First-principles data

At the r2SCAN meta-GGA level, Hf1 Pd9 Sb2 [P4/mmm] shows an average Hf Bader charge of 1.86 e, an average Pd Bader charge of -0.33 e and an average Sb Bader charge of 0.57 e. At the r2SCAN meta-GGA level, Au2 Pd1 Ti2 [C2/m] shows an average Ti Bader charge of 1.45 e, an average Pd Bader charge of -0.75 e and an average Au Bader charge of -1.08 e. At the r2SCAN+rVV10 level, BaSnF4 [P4/nmm] shows an average Ba Bader charge of 1.73 e, an average Sn Bader charge of 1.56 e and an average F Bader charge of -0.82 e. According to r2SCAN meta-GGA, C2 N1 V8 [C2/m] has an average V Bader charge of 0.71 e, an average C Bader charge of -1.93 e and an average N Bader charge of -1.83 e. At the r2SCAN+rVV10 level, Br2 Nb1 S1 Se1 [P1̄] shows an average Nb Bader charge of 1.70 e, an average Se Bader charge of -0.12 e, an average S Bader charge of -0.48 e and an average Br Bader charge of -0.55 e. At the r2SCAN meta-GGA level, Cu3 Ni1 S4 [I4̄2m] shows an average Cu Bader charge of 0.64 e, an average Ni Bader charge of 0.73 e and an average S Bader charge of -0.66 e. At the r2SCAN+rVV10 level, Au2 Ba1 Se4 Sn1 [C222₁] shows an average Ba Bader charge of 1.52 e, an average Au Bader charge of -0.04 e, an average Sn Bader charge of 1.24 e and an average Se Bader charge of -0.67 e. At the r2SCAN+rVV10 level, I8 Sr3 Tl2 [C2/m] shows an average Tl Bader charge of 0.65 e, an average Sr Bader charge of 1.54 e and an average I Bader charge of -0.74 e. At the r2SCAN+U+rVV10 level, Cl6 Cr1 K1 Mn1 [P3̄1c] shows an average K Bader charge of 0.88 e, an average Mn Bader charge of 1.46 e, an average Cr Bader charge of 1.68 e and an average Cl Bader charge of -0.67 e. At the r2SCAN meta-GGA level, Np2 O8 Pb1 [C2/m] shows an average Pb Bader charge of 1.58 e, an average Np Bader charge of 2.94 e and an average O Bader charge of -0.93 e. At the r2SCAN+rVV10 level, silver metaborate (AgBO₂) [C2/c] shows an average Ag Bader charge of 0.65 e, an average B Bader charge of 2.42 e and an average O Bader charge of -1.53 e. At the r2SCAN+rVV10 level, C₇H₅Cl₅OTi [P1̄] shows an average Ti Bader charge of 2.12 e, an average H Bader charge of 0.09 e, an average C Bader charge of 0.14 e, an average O Bader charge of -1.23 e and an average Cl Bader charge of -0.47 e. According to r2SCAN meta-GGA, La3 Pt2 Sn4 [C2/m] has an average La Bader charge of 1.49 e, an average Pt Bader charge of -1.43 e and an average Sn Bader charge of -0.41 e. At the r2SCAN+rVV10 level, NaYbCl4 [P2/c] shows an average Na Bader charge of 0.89 e, an average Yb Bader charge of 2.07 e and an average Cl Bader charge of -0.74 e. At the r2SCAN+U+rVV10 level, Na2MnGeBr6 [R3] shows an average Na Bader charge of 0.87 e, an average Mn Bader charge of 1.36 e, an average Ge Bader charge of 1.03 e and an average Br Bader charge of -0.69 e. According to r2SCAN meta-GGA, Ba1 In6 Sr5 [Cmmm] has an average Ba Bader charge of 1.09 e, an average Sr Bader charge of 1.28 e and an average In Bader charge of -1.25 e. At the r2SCAN+rVV10 level, K2CeI6 [R-3] shows an average K Bader charge of 0.85 e, an average Ce Bader charge of 1.86 e and an average I Bader charge of -0.59 e. According to r2SCAN meta-GGA, Ag1 Au1 La1 Pd1 [R3m] has an average La Bader charge of 1.67 e, an average Pd Bader charge of -0.67 e, an average Ag Bader charge of -0.13 e and an average Au Bader charge of -0.86 e. At the r2SCAN meta-GGA level, Al1 Fe1 Y1 [Amm2] shows an average Y Bader charge of 1.44 e, an average Fe Bader charge of -0.94 e and an average Al Bader charge of -0.50 e. According to r2SCAN meta-GGA, MgZr5Sn3 [P63/mcm] has an average Zr Bader charge of 0.89 e and an average Sn Bader charge of -1.68 e. According to r2SCAN+rVV10, FrAmS2 [R-3m] has an average Fr Bader charge of 0.79 e, an average Am Bader charge of 1.76 e and an average S Bader charge of -1.27 e. According to r2SCAN+rVV10, C2 Cl5 La4 [Immm] has an average La Bader charge of 1.71 e, an average C Bader charge of -1.40 e and an average Cl Bader charge of -0.81 e. According to r2SCAN meta-GGA, Ba1 Ga2 Mg6 [P4/mmm] has an average Ba Bader charge of 1.15 e, an average Mg Bader charge of 0.54 e and an average Ga Bader charge of -2.20 e. At the r2SCAN meta-GGA level, Ir1 N1 Si1 Sr1 [P4/nmm] shows an average Sr Bader charge of 1.52 e, an average Ir Bader charge of -1.60 e, an average Si Bader charge of 2.19 e and an average N Bader charge of -2.11 e.